Sr₇BePt₈F₄₈ (strontium beryllium platinum fluoride) in R3̄
functional: r²SCAN0
unit-cell volume (hexagonal axes, 192 atoms): 2890 Å³

Os₂Si₃ (osmium silicide) in Pbcn
functional: PBE0
unit-cell volume (Z = 8): 553.6 Å³
volume per atom: 13.84 Å³

LaCu₂Si₂ (lanthanum copper silicide) in I4/mmm
functional: DFT-PBEsol
unit-cell volume (10 atoms): 165.7 Å³

H₃PO₄ in P2₁/c
functional: DFT (LDA)
unit-cell volume (Z = 4): 291.8 Å³

Er₂RhSi₂ (erbium rhodium silicide) in C2/m
functional: DFT-r2SCAN
unit-cell volume (Z = 4): 380.0 Å³
volume per atom: 19.00 Å³

Zr₄CuNi intermetallic in I422
functional: PET-OMat-S (machine-learned potential)
unit-cell volume (Z = 2): 224.5 Å³
volume per atom: 18.70 Å³

BaSr₃Ni₄Si₄ (barium strontium nickel silicide) in I4mm
functional: MACE-MPA-0 (machine-learned potential)
unit-cell volume: 565.8 Å³
number of atoms in the cell: 24

PbGe₂I₆ in R3̄
functional: r²SCAN+rVV10
unit-cell volume (hexagonal axes, Z = 3): 1020 Å³

HfTiZr₂S₆Se₂ in Cm
functional: r²SCAN+D3(BJ)
unit-cell volume (24 atoms): 541.0 Å³
volume per atom: 22.54 Å³

Al₄As₃Sb in Cm
functional: GFN1-xTB (tight binding)
unit-cell volume: 360.6 Å³
number of formula units Z: 2

Ti₈Ir₄PtAu₃Zn₂ in Cmmm
functional: DFT-r2SCAN
unit-cell volume: 560.9 Å³
number of atoms in the cell: 36